DyNiSb (F4̄3m) by r2SCAN -> powder d_eff 172 pm/V, largest second-harmonic generation d coefficient for all-parallel polarisations 236 pm/V, refractive index 4.099, nonlinear optical Miller delta δM 0.044 pm/V
Ag₂GaBS₄ (I4̄) by r2SCAN -> powder d_eff 20.0 pm/V, largest second-harmonic generation d coefficient for all-parallel polarisations 27.3 pm/V, nonlinear optical Miller delta δM 0.110 pm/V
β-quartz-type aluminum phosphate by r2SCAN -> powder d_eff 0.00 pm/V, largest second-harmonic generation d coefficient for all-parallel polarisations 0.00 pm/V
HgBeS2 (Cm) by r2SCAN -> powder d_eff 23.8 pm/V, largest second-harmonic generation d coefficient for all-parallel polarisations 46.5 pm/V, nonlinear optical Miller delta δM 0.127 pm/V
MgGa₂TeSe₃ (P1) by r2SCAN -> powder d_eff 30.7 pm/V, largest second-harmonic generation d coefficient for all-parallel polarisations 48.6 pm/V, nonlinear optical Miller delta δM 0.196 pm/V
Ba₂MoO₅ (I4mm) by r2SCAN -> powder d_eff 1.35 pm/V, largest second-harmonic generation d coefficient for all-parallel polarisations 2.01 pm/V, nonlinear optical Miller delta δM 0.094 pm/V
Sr₄GeSe₅ (I4) by r2SCAN -> powder d_eff 12.6 pm/V, largest second-harmonic generation d coefficient for all-parallel polarisations 20.5 pm/V, nonlinear optical Miller delta δM 0.116 pm/V
CuInSiS₄ (I4̄) by r2SCAN -> powder d_eff 37.6 pm/V, largest second-harmonic generation d coefficient for all-parallel polarisations 51.3 pm/V, nonlinear optical Miller delta δM 0.265 pm/V
Be₂Si₂AsP₃ (C2) by r2SCAN -> powder d_eff 18.3 pm/V, largest second-harmonic generation d coefficient for all-parallel polarisations 26.5 pm/V, nonlinear optical Miller delta δM 0.037 pm/V
Zr₃Ni₄Bi₄ (I4̄2m) by r2SCAN -> powder d_eff 216 pm/V, largest second-harmonic generation d coefficient for all-parallel polarisations 295 pm/V, nonlinear optical Miller delta δM 0.030 pm/V
KLiSO4 (P31c) by r2SCAN -> powder d_eff 0.55 pm/V, largest second-harmonic generation d coefficient for all-parallel polarisations 0.74 pm/V, nonlinear optical Miller delta δM 0.328 pm/V
Li₂SrGeS₄ (I4̄2m) by r2SCAN -> powder d_eff 6.04 pm/V, largest second-harmonic generation d coefficient for all-parallel polarisations 8.26 pm/V, nonlinear optical Miller delta δM 0.136 pm/V
SrTa4O11 (P6322) by r2SCAN -> powder d_eff 0.00 pm/V, largest second-harmonic generation d coefficient for all-parallel polarisations 0.00 pm/V
BiGaO₂S (P4mm) by r2SCAN -> powder d_eff 15.1 pm/V, largest second-harmonic generation d coefficient for all-parallel polarisations 17.4 pm/V, nonlinear optical Miller delta δM 0.094 pm/V
LaWBO6 (P21) by r2SCAN -> powder d_eff 1.07 pm/V, largest second-harmonic generation d coefficient for all-parallel polarisations 1.72 pm/V, nonlinear optical Miller delta δM 0.050 pm/V
Mg2CdTeSe2 (Cmc21) by r2SCAN -> powder d_eff 6.28 pm/V, largest second-harmonic generation d coefficient for all-parallel polarisations 11.9 pm/V, nonlinear optical Miller delta δM 0.087 pm/V
Mg₂TeSe (Cm) by r2SCAN -> powder d_eff 5.22 pm/V, largest second-harmonic generation d coefficient for all-parallel polarisations 7.17 pm/V, nonlinear optical Miller delta δM 0.105 pm/V
NH₄BAsO₄F (Cc) by r2SCAN -> powder d_eff 1.19 pm/V, largest second-harmonic generation d coefficient for all-parallel polarisations 1.88 pm/V, nonlinear optical Miller delta δM 0.334 pm/V
SrZnOSe (P6₃mc) by r2SCAN -> powder d_eff 2.64 pm/V, largest second-harmonic generation d coefficient for all-parallel polarisations 5.35 pm/V, nonlinear optical Miller delta δM 0.048 pm/V
CdAl₄As₄Se (R3m) by r2SCAN -> powder d_eff 25.2 pm/V, largest second-harmonic generation d coefficient for all-parallel polarisations 37.7 pm/V, nonlinear optical Miller delta δM 0.076 pm/V
GaPO2S2 (C2) by r2SCAN -> powder d_eff 4.21 pm/V, largest second-harmonic generation d coefficient for all-parallel polarisations 5.88 pm/V, nonlinear optical Miller delta δM 0.223 pm/V
CaTiGe₂O₇ (C2) by r2SCAN -> powder d_eff 2.87 pm/V, largest second-harmonic generation d coefficient for all-parallel polarisations 4.94 pm/V, nonlinear optical Miller delta δM 0.118 pm/V
PbSnTe₂ (R3m) by r2SCAN -> powder d_eff 368 pm/V, largest second-harmonic generation d coefficient for all-parallel polarisations 756 pm/V, nonlinear optical Miller delta δM 0.054 pm/V
LuGaO₃ (P6₃cm) by r2SCAN -> powder d_eff 0.50 pm/V, largest second-harmonic generation d coefficient for all-parallel polarisations 0.88 pm/V, nonlinear optical Miller delta δM 0.019 pm/V